formula; space group; theory; electron band mass [m_e]
Ca2B5O9Cl·H2O; Cc; r²SCAN; 0.57
C16H20FNO2; P1; r²SCAN+rVV10; 8.80
RbMg2In2Cl7; C2/m; r²SCAN+rVV10; 0.99
NaAg2AsS4; I-42m; r²SCAN; 0.30